Calculated properties

DFT-r2SCAN gives Fe1 Ge3 Mn5 in P6_3/mcm, no. 193 a mass per unit volume of 7.32 g/cc, an energy relative to the most stable decomposition products of 69 meV per atom, an E_coh per atom of 3.71 eV per atom and a density of states at the Fermi level of 0.59 per eV per atom.

DFT-r2SCAN gives Al1 B1 Mg1 O4 in Pnma, no. 62 a mass per unit volume of 3.36 g/cc, an energy relative to the most stable decomposition products of 25 meV per atom and an E_coh per atom of 6.27 eV per atom. Experimentally, it has a density of 3.42 g/cm³ (sinhalite).

DFT-PBEsol gives Ce2 S2 Te1 in I4/mmm, no. 139 a mass per unit volume of 5.921 g/cc, an average nearest-neighbor distance of 2.890 angstrom, an a-axis length of 4.421 angstrom, a lattice constant c of 13.54 angstrom and an average distance from the Ce site to its 4 nearest neighbors of 2.708 angstrom.

r2SCAN+rVV10 gives CmPS3 in P-1, no. 2 a mass per unit volume of 5.19 g/cc, an energy relative to the most stable decomposition products of 88 meV per atom and an E_coh per atom of 4.61 eV per atom.

DFT-r2SCAN gives Mo5 Ta4 in Fmmm, no. 69 a mass per unit volume of 13.37 g/cc, an average nearest-neighbor distance of 2.732 angstrom, an a-axis length of 4.553 angstrom, a lattice constant b of 9.685 angstrom, a lattice constant c of 13.56 angstrom and an average distance from Ta to its 14 nearest neighbors of 2.978 angstrom.

DFT-r2SCAN predicts that Ga2 Ge1 Mg1 N4 in I-42m, no. 121 has a mass per unit volume of 5.27 g/cc, an energy relative to the most stable decomposition products of 24 meV per atom and an E_coh per atom of 4.47 eV per atom.

r2SCAN+rVV10 predicts that vacancy-ordered double perovskite Rb2HfCl6 in Fm-3m has a mass per unit volume of 3.70 g/cc, an energy relative to the most stable decomposition products of -109 meV per atom and an E_coh per atom of 4.15 eV per atom.

r2SCAN+U gives MgFe5V6O24 in P1 a mass per unit volume of 3.53 g/cc and an energy relative to the most stable decomposition products of 28 meV per atom.

r2SCAN+rVV10 gives ordered In2Se0.5S2.5 in Pmmn, no. 59 a mass per unit volume of 4.77 g/cc, an energy relative to the most stable decomposition products of 69 meV per atom and an E_coh per atom of 3.54 eV per atom.

DFT-r2SCAN gives O5 Sc1 Sr2 Zn1 in Cmc2_1, no. 36 a mass per unit volume of 5.07 g/cc.

r2SCAN+rVV10 gives Se5 Sn2 Sr1 in Pccn, no. 56 a mass per unit volume of 5.44 g/cc, an energy relative to the most stable decomposition products of 44 meV per atom and an E_coh per atom of 3.68 eV per atom.

DFT-r2SCAN gives Mn2 Si1 in P4/nmm, no. 129 a mass per unit volume of 5.57 g/cc, an E_coh per atom of 3.98 eV per atom and a density of states at the Fermi level of 0.378 per eV per atom. When Mn2 Si1 (phase not stated) is measured, the density is 6.2 g/cm³ (288 K).